Simulation summary

Q: What does G0W0@r2SCAN, with spin-orbit coupling where it matters, averaged at 300 K, over all directions give for ordered InSe0.75S0.25 (P63mc)?
A: The mean electron mass by G0W0 is 0.15 mₑ.

Task: estimate the G0W0@r2SCAN, with spin-orbit coupling where it matters, averaged at 300 K, over all directions result for MgCdInAsSe2 (P3m1) (start: r²SCAN, carriers: electrons).
Answer: mean electron mass by G0W0 0.10 mₑ